Zn2CuSrF8 [Cmmm, No. 65] by HSE06 -> computed Eg (direct) 4.50 eV
USr2F8 [C2/m, No. 12] by HSE06 -> computed Eg (direct) 3.74 eV